1. Al2B2GaN5 in Cm: r²SCAN unit-cell volume 172.9 Å³, number of formula units Z 2
2. Ni3Pt4 in R3: r²SCAN unit cell volume (hexagonal axes, 21 atoms) 285.2 Å³
3. InSr5 in R32: r²SCAN unit-cell volume (hexagonal axes, Z = 3) 839.1 Å³
4. CsAlGeSe3 in Cmcm: r²SCAN+rVV10 cell volume 697.0 Å³, number of formula units Z 4, volume per atom 29.04 Å³